crystal & symmetry & functional & result \\
\hline
ZnCa$_{2}$Sb$_{2}$ & C2/m, No. 12 & DFT-r2SCAN & unit cell volume (Z = 4) 548.1 Å³; volume per atom 27.40 Å³ \\
Nb2Zn & P4/nmm & HSEsol & unit cell volume 99.77 Å³; number of formula units Z 2; volume per atom 16.63 Å³ \\
Pt$_{3}$Ge & Imma, No. 74 & DFT-r2SCAN & unit cell volume (16 atoms) 245.5 Å³ \\
ZrSnS4 & C2/m & DFT (LDA) & unit cell volume (Z = 2) 256.4 Å³ \\
Mo3Co3Al2 & R32 & EAM (force field) & unit cell volume (hexagonal axes) 355.3 Å³; number of formula units Z 3; volume per atom 14.80 Å³ \\
ZnAs & Pbca, No. 61 & DFT-HSE06 & unit cell volume 315.2 Å³; number of formula units Z 8; volume per atom 19.70 Å³ \\
Ba2IrZnS6 & Fm-3m & DFT-PBEsol & unit cell volume 859.3 Å³; number of formula units Z 4; volume per atom 21.48 Å³ \\
SnMg$_{4}$Ca$_{4}$Ge$_{3}$ & I4mm, No. 107 & DFT-HSE06 & unit cell volume 595.3 Å³; number of formula units Z 2 \\